[r²SCAN] AuBiO2 (R-3m): hole effective mass in the ab plane = 1.9 mₑ, c-axis hole mass mh,c = 0.70 mₑ
[r²SCAN] lithium hydrosulfide (Ama2): effective mass of holes in the a direction = 0.57 mₑ, c-axis hole mass mh,c = 2.0 mₑ, effective mass of holes in the b direction = 2.2 mₑ
[r2SCAN+rVV10] As3Cs5Si (Pnma): effective mass of holes in the b direction = 1.6 mₑ, effective mass of holes in the a direction = 5.0 mₑ, c-axis hole mass mh,c = 7.2 mₑ
[r2SCAN+rVV10] C24H26N2O14Zn2 (P-1): hole effective mass mh* at 6° from [100] = 16 mₑ, hole effective mass at 12° from the b axis = 22 mₑ
[r²SCAN] N2SrV (P2_1/c): effective mass of holes in the b direction = 1.9 mₑ, hole effective mass mh* at 18° from [100] = 6.0 mₑ, hole effective mass at 18 degrees from the direction perpendicular to the ab plane = 6.8 mₑ
[r2SCAN+rVV10] Er2Rb3S6Sm (C2/m): effective mass of holes in the a direction = 0.64 mₑ, effective mass of holes in the b direction = 0.65 mₑ, mh* (⊥ ab plane) = 4.4 mₑ
[r2SCAN+rVV10] BaCl6LiSb (P312): hole effective mass in the ab plane = 10 mₑ, c-axis hole mass mh,c = 2.9 mₑ
[r²SCAN] LiAmCl4 (I41/a): hole effective mass in the ab plane = 4.9 mₑ, c-axis hole mass mh,c = 35 mₑ